Calculated properties

As4Ba3Cd2Li2 [#164] by r2SCAN+rVV10 => conduction-band density-of-states effective mass 0.36 mₑ, N_c at 300 K 5.4e+18 per cm³, energy separation to the next conduction band 0.27 eV, effective hole mass 0.50 mₑ, DOS effective mass m*_DOS (holes) 0.79 mₑ, N_V (300 K) 1.8e+19 per cm³